In2IrBa3 [C2/c] | r²SCAN | electronic density of states at the Fermi level N(E_F): 0.73 per eV per atom
Ag2Au3 [P4/m] | the RPA on the bulk modulus (on r²SCAN's orbitals) | bulk modulus in the random-phase approximation: 135 GPa
Sn2Sb2Te4S [P-3m1] | r²SCAN | crystal density: 5.98 g/cm^3 | energy relative to competing phases: 31 meV per atom | energy of cohesion: 2.84 eV atom⁻¹
Na2S [Pnma] | r²SCAN | electron effective mass along c: 0.29 m_0 | b-axis electron effective mass: 0.29 m_0 | electron effective mass along [100]: 0.30 m_0